{"compound": "rhombohedral Li2O6TiW", "space_group": "#146", "method": "PET-OMat-S (machine-learned potential)", "volume of the unit cell (hexagonal axes, 30 atoms) [Å³]": 310.8}
{"compound": "tetragonal CaCuF4", "space_group": "#140", "method": "r²SCAN+rVV10", "cell volume (Z = 4) [Å³]": 294.7}
{"compound": "rhombohedral SSn5Te4", "space_group": "#166", "method": "DFT-PBEsol", "unit-cell volume (hexagonal axes) [Å³]": 882.2, "number of atoms in the cell": 30}
{"compound": "monoclinic Cd8SSe7", "space_group": "#6", "method": "Stillinger-Weber (force field)", "cell volume [Å³]": 437.0, "number of atoms in the cell": 16}
{"compound": "monoclinic Co2H2Ni13O32Zn15", "space_group": "#8", "method": "r²SCAN+U", "volume of the conventional unit cell (Z = 2) [Å³]": 1197}
{"compound": "triclinic AlCu2GaSSe3", "space_group": "#1", "method": "PET-OMat-S (machine-learned potential)", "conventional cell volume (8 atoms) [Å³]": 171.6, "volume per atom [Å³]": 21.45}
{"compound": "trigonal BaCl6NaPu", "space_group": "#163", "method": "r²SCAN+rVV10", "unit cell volume [Å³]": 563.8, "number of formula units Z": 2}
{"compound": "rhombohedral I2OsTh2", "space_group": "#166", "method": "HSE06+D3", "cell volume V (hexagonal axes) [Å³]": 471.4, "number of atoms in the cell": 15, "volume per atom [Å³]": 31.43}
{"compound": "hexagonal Fe2Mo3O8", "space_group": "#186", "method": "vdW-DF3-opt2", "cell volume [Å³]": 284.7, "number of atoms in the cell": 26}
{"compound": "Bi2O3", "space_group": "C2/m", "method": "r²SCAN+rVV10", "unit cell volume (10 atoms) [Å³]": 167.9}
{"compound": "PdTiO4", "space_group": "I-4m2", "method": "r²SCANh", "cell volume V (12 atoms) [Å³]": 139.7}
{"compound": "ZrNiAl", "space_group": "P-62m", "method": "DFT-r2SCAN", "unit cell volume [Å³]": 142.6, "number of atoms in the cell": 9}